{"formula": "Ga3Sn", "sg": "Fm-3m", "xc": "r²SCAN", "V/N [Å³/atom]": 20.7}
{"formula": "CaBeO2", "sg": "P3_121", "xc": "r²SCAN + spin-orbit coupling", "magnitude of the valence-band spin splitting [meV]": 0.00, "spin-splitting energy ΔE (CB) [meV]": 0.00}
{"formula": "cristobalite-type PON", "sg": "I2_12_12_1", "case": "conduction electrons", "xc": "HSE06 + spin-orbit coupling", "Seebeck coefficient at 300 K and a carrier concentration of 1e+18 cm⁻³ [uV/K]": -489, "Seebeck coefficient at 300 K and a carrier concentration of 1e+19 cm⁻³ [uV/K]": -298, "Seebeck coefficient at 300 K and a carrier concentration of 1e+20 cm⁻³ [uV/K]": -150, "Seebeck coefficient at 300 K and a carrier concentration of 1e+21 cm⁻³ [uV/K]": -52}
{"formula": "Pd6B", "sg": "C2/m", "case": "no spin", "xc": "r²SCAN", "density [g/cm³]": 10.99, "cohesive energy [eV/atom]": 4.60, "total density of states (TDOS) at E_F [per eV per atom]": 0.509}
{"formula": "TiAuIn", "sg": "F-43m", "case": "(100) facet", "xc": "r²SCAN", "E_surf [J/m^2]": 1.66}
{"formula": "CsZnPO4", "sg": "Pnma", "xc": "r²SCAN", "remark": "has imaginary modes", "high-frequency dielectric constant ε_∞": 2.59, "refractive index": 1.61, "optical birefringence": 0.011, "below-bandgap Fresnel reflectance": 0.054, "electronic polarizability volume [Å³ per formula unit]": 9.76, "highest polar longitudinal optical phonon frequency [cm^-1]": 1185}
{"formula": "Sc9Hf2Zr", "sg": "Immm", "xc": "TM", "average DOS within approximately ±0.4 eV of the Fermi level [states/eV per atom]": 1.576}
{"formula": "rock-salt MgO(100) covered by cubic MgRh2O4(110), lattice match 2", "xc": "r²SCAN+rVV10", "ideal work of separation [J/m^2]": 1.08, "shortest distance across the interface [Å]": 2.08, "interface dipole potential [eV]": 1.26}